DFT results

formula & symmetry & system & functional & remark & result \\
\hline
BaLa$_2$MgCo & P4/mmm & - & r²SCAN & metallic, and in good metals electrons carry most of the heat & bulk over shear modulus 1.79; longitudinal sound speed 3.35 km/s; transverse sound speed 1.90 km/s; mean sound speed 2.11 km/s; Debye temperature 198 K; minimum lattice thermal conductivity 0.39 W/(m K) \\
Zr$_{10}$Sn$_3$Sb$_3$ & P-62m & - & r²SCAN & - & field gradient Vzz (Sn) 10.4 ×10²¹ V/m²; field gradient's asymmetry (Sn) 0.85; field gradient Vzz (Sb) -9.57 ×10²¹ V/m²; field gradient's asymmetry (Sb) 0.88; quadrupole coupling size (Sb) 126 MHz; highest NQR line (Sb) 33.9 MHz \\
Ag$_2$Co$_3$(P$_2$O$_7$)$_2$ & P-1 & - & r2SCAN+U & - & bulk over shear modulus 2.81; longitudinal sound speed 5.73 km/s; transverse sound speed 2.81 km/s; mean sound speed 3.16 km/s; Debye temperature 417 K; minimum lattice thermal conductivity 1.2 W/(m K) \\
MgHgTe$_2$ & P-4m2 & - & r2SCAN and r2SCAN+rVV10 & - & largest Pockels coefficient 12.4 pm/V; largest n3r 273 pm/V; largest n3r over the permittivity along the field 19.7 pm/V \\
LaPd$_3$Sn$_2$ & C2/m & - & r²SCAN & - & formation energy -0.8 eV per atom \\
TaCoRhGa & F-43m & - & r²SCAN & - & plasma frequency 1.44 eV; rms Fermi velocity 2.75 ×10⁵ m/s; resistivity times mean free path 66.0 ×10⁻¹⁶ Ω m²; spin polarisation of current 100 % \\
Ca$_5$PdO$_6$ & C2/m & - & r²SCAN & - & elastic constant (C44) 83.5 GPa; elastic constant (C55) 83.9 GPa; elastic constant (C66) 73.9 GPa; elastic constant (C15) -11.5 GPa; elastic constant (C25) 10.2 GPa; elastic constant (C35) 0.7 GPa \\
InVO$_4$ & Cmcm & vanadium-on-In antisite, in the growth that favours it most & r2SCAN with HSE06 band edges & - & formation energy with Fermi level in mid gap 0.15 eV \\
Sn$_5$Se$_3$Te$_2$ & Immm & - & WC & without LO-TO splitting & highest zone-center phonon frequency 146 cm⁻¹ \\
Cs$_2$CuI$_3$Br & Immm & - & r2SCAN+rVV10 & - & sizes of spin moments (with spin-orbit coupling, Cu) 0.12 μB; net spin moment (with spin-orbit coupling) 0.25 μB per formula unit \\
AgPd$_3$O$_6$ & Cmmm & - & r²SCAN & - & nearest neighbours (Pd–O) 1.97 Å; nearest neighbours (Ag–O) 2.26 Å \\
MnF$_5$ & Pbcm & - & HSE & - & sizes of the largest moments within atomic spheres (Mn) 1.81 μB \\